DFT results

Formula  Space group  System  Theory  Result
Co6HfP4  P-6m2  -  r2SCAN meta-GGA  Curie temperature 155 K; mean field temperature 282 K; Curie Weiss temperature 282 K; magnon bandwidth 421 meV
Ta16CrAl7O48  Fmmm  -  r2SCAN meta-GGA  bulk modulus 257 GPa
CrCo3S4  P-43m  -  r2SCAN meta-GGA  density of states within about 0.4 eV of the Fermi level 0.920 states/eV per atom
Pd3NiV2  Pmm2  -  r2SCAN meta-GGA  mean Bader basin volume (V) 10.2 Å³; mean Bader basin volume (Ni) 12.5 Å³; mean Bader basin volume (Pd) 16.3 Å³
AlGaAs2(001) with a lead overlayer  -  -  r2SCAN meta-GGA  interface energy 0.59 J/m²
Y2Ir9B6  P6/mmm  -  r2SCAN meta-GGA  volume 13.8 Å³ per atom
ZnBaO2  Cmcm  pressure: 15 GPa  MS-PBEl  theoretical band gap 2.90 eV
C8H7BrO2Ru  P-1  pressure: 6 GPa  optB88-vdW  theoretical smallest direct gap 2.453 eV